CsYP4O12 [P21/c, #14] | r²SCAN + SOC | magnitude of the valence-band spin splitting: 0.00 meV | valence-band spin-splitting constant: 0.00 eV Å | conduction-band spin splitting: 0.00 meV | spin-splitting strength α in the conduction band: 0.00 eV Å
LaMnFeO5 (lanthanum manganese iron oxide) [Pbam, #55] | r²SCAN+U | bulk modulus B_0: 175 GPa
InGaAs2(001) [P-4m2] [zincblende (100)] on AgIn5Se8(001) [P-42m] | r²SCAN+rVV10 with HSE06 band edges | valence band discontinuity ΔE_v (positive if higher in InGaAs2): 1.54 eV | conduction band discontinuity ΔE_c (positive if higher in InGaAs2): 0.921 eV
tetragonal TmAgTe2 | HSE06 hybrid DFT | maximum atom-resolved spin moment: 1.970 Bohr magnetons
silver dicyanamide [Pnma, #62], -2.4% (100) biaxial strain | DFT (PBEsol) (remark: doubtful) | electron band mass: 0.63 m0
NiGeS3 [C2/m, #12] | r²SCAN + SOC (remark: The undoped crystal's own electrons and holes change the coefficient by 10 μV/K or more up to 10¹⁹ per cm³ at 900 K, and the second set's often at heavier doping and lower temperature too. Those values, of which some even have their sign reversed, hang on the gap, and on giving electrons and holes the same relaxation time. r2SCAN usually makes a gap too narrow) | intrinsic carrier concentration at 600 K: 2.2e+16 cm^-3 | intrinsic carrier concentration at 900 K: 1.3e+18 cm^-3
BaPb15Se16 (barium lead selenide) [Im-3m, #229] | r²SCAN+rVV10 | average volume per atom: 29 Å^3/atom
L12 VPd3, +1.6% (111) biaxial strain | MEAM (force field) (remark: not the ground state) | frequency of the lowest Γ-point optical mode (negative values denote imaginary frequencies): 133.6 1/cm
Fm-3m Xe(110) on F-43m ScPtSb(110) | r²SCAN+rVV10 | work per unit area to separate the interface into two free surfaces: 0.233 J/m^2 | shortest distance across the interface: 3.20 Å | interface dipole Δ: -1.07 eV
silver zinc phosphate [P21/c, #14], Ag-on-Zn antisite | r²SCAN with HSE06 band edges (remark: further charges may be stable) | number of unpaired electrons in the 0 charge state: 1 | number of unpaired electrons in the -1 charge state: 0.00
RbHg2ScF8 (rubidium mercury scandium fluoride) [P-1, #2] | r²SCAN shifted to the HSE06 gap | photon energy hν at the 1 per micron onset of direct absorption: 5.05 eV | computed optical absorption onset relative to E_g: 0.66 eV | photon energy hν at the 10 per micron onset of direct absorption: 6.14 eV | 589 nm absorption coefficient due to k-conserving transitions: 0.00 per μm | η_max of an ideal 0.5 μm thick solar cell (direct transitions only): 0.0 %
MoTiSi3C5 [P3m1, #156] | r2SCAN meta-GGA | formation enthalpy: 0.0 eV per atom